DFT results

ThGeSe (I4/mmm) by r2SCAN → magnetic moment 0.00 μB/formula unit
MoZrTi₂Se₈ (C2/m) by LDA → magnetic moment per formula unit 0.00 μB
NiMnCo₂B₂ (Fmm2) by r2SCAN (remark: another spin order may be lower) → magnetic moment 6.51 μB per formula unit
Ru₂SnPb₃O₉ (P4/mmm) by HSE03 (remark: another spin order may be lower) → total moment μ_tot 4.00 μB per formula unit